Calculated properties

Calculations on LaZnPO (P4/nmm) with PET-MAD, quasi-harmonic to first order, at constant pressure (on a structure that the potential relaxed and DFT didn't) yield a heat capacity at constant pressure at 300 K by a learned potential of 90.8 J/(mol K).

With PBEsol, quasi-harmonic to first order, at constant pressure, with the electrons' part, if any, we obtain for NbGa₃ (I4/mmm) an isobaric heat capacity Cp at room temperature (PBEsol) of 96.4 J/(mol K).

With a learned potential, quasi-harmonic to first order, at constant pressure, on a structure that the potential relaxed and DFT didn't, we obtain for YC (Pnma) a heat capacity at constant pressure at 300 K by a learned potential of 41.8 J/(mol K).

Calculations on Al₂NP (R3m) with PET-OMAD-S (machine-learned potential) yield a S_298.15 of 66.80 J/(mol K).

Calculations on lithium niobite (LiNbO₂) with PBEsol yield a lowest Γ-point phonon frequency excluding acoustic modes (imaginary reported as negative) of 70.51 cm-1, a coefficient of linear expansion at room temperature averaged over the three principal axes of 11.02 ppm/°C, a linear thermal expansivity normal to the c-axis at room temperature of 7.656 ppm/°C, an αc at room temperature of 17.73 ppm/°C, a heat-capacity-weighted average of the mode Grüneisen parameters at room temperature of 1.585 and a Cp at room temperature of 75.32 J/(mol K).

Calculations on ThBeGa₂B (I4mm) (element: B) with PET-MAD, harmonic, at constant volume, on a structure that the potential relaxed and DFT didn't yield a MLIP harmonic CV(298 K) of 109.0 J/(mol K).

Calculations on Mg₂Pd₅Hg₂Cd (P4/mmm) with PBEsol, quasi-harmonic to first order, at constant pressure, with the electrons' part, if any yield an isobaric heat capacity Cp at room temperature (PBEsol) of 248 J/(mol K).

Calculations on BAlN₂ (P4̄m2) with PBEsol yield a S_298.15 of 29.984 J/(mol K).